Calculated properties

- Al₄Zn₉Ba (I4/mcm, #140): r2SCAN meta-GGA average Bader volume of Ba 25.8 Å3, average Bader volume of Zn 17.5 Å3, average Bader volume of Al 13.7 Å3
- Pd₂Mg₂Sc (C2/m, #12): r2SCAN meta-GGA average Bader volume of Sc 11.8 Å3, average Bader volume of Mg 6.6 Å3, average Bader volume of Pd 31.4 Å3
- ordered Hf₀.₅Ti₀.₅As (P-3m1, #164): r2SCAN meta-GGA average Bader volume of Hf 14.2 Å3, average Bader volume of Ti 10.7 Å3, average Bader volume of As 25.5 Å3
- ZnCu₂SiSeS₃ (Cm, #8): r2SCAN meta-GGA average Bader volume of Cu 13.8 Å3, average Bader volume of Zn 13.4 Å3, average Bader volume of Si 6.8 Å3, average Bader volume of Se 27.8 Å3, average Bader volume of S 24.5 Å3